First-principles data

Calculations on Sc4MgIr3 (R-3m, No. 166) with r2SCAN yield a mean net atomic charge of Sc from Bader analysis of 1.55 e, a mean net atomic charge of Mg from Bader analysis of 1.41 e and a mean net atomic charge of Ir from Bader analysis of -2.53 e.
Calculations on LiMgPdSn-type MnFeCoGa with r2SCAN yield a mean net atomic charge of Mn from Bader analysis of 0.44 e, a mean net atomic charge of Fe from Bader analysis of -0.06 e, a mean net atomic charge of Co from Bader analysis of -0.36 e and a mean net atomic charge of Ga from Bader analysis of -0.02 e.
Calculations on Sr3Zr2O7 (I4/mmm) with r2SCAN yield a mean net atomic charge of Sr from Bader analysis of 1.62 e, a mean net atomic charge of Zr from Bader analysis of 2.63 e and a mean net atomic charge of O from Bader analysis of -1.45 e.
Calculations on La4AsPTe2 (P2/m, No. 10) with r2SCAN+rVV10 yield a mean net atomic charge of La from Bader analysis of 1.59 e, a mean net atomic charge of As from Bader analysis of -1.80 e, a mean net atomic charge of P from Bader analysis of -1.88 e and a mean net atomic charge of Te from Bader analysis of -1.35 e.